DFT results

Calculations on Sc2In3 (P4/m) with DFT (PBEsol) yield a volume of the unit cell of 219.0 Å³, a number of formula units Z of 2 and a volume per atom of 21.90 Å³. Calculations on Sn2Ge5C (P1, triclinic) with DFT (LDA) yield a volume of the unit cell of 175.2 Å³ and a number of atoms in the cell of 8. With N12, we obtain for Ti6C2N (P42/mnm) a volume of the unit cell of 223.4 Å³ and a number of atoms in the cell of 18. Calculations on Nb4TaAlMo2 (P4/mmm) with DFT (r2SCAN) yield a volume of the unit cell (8 atoms) of 137.0 Å³.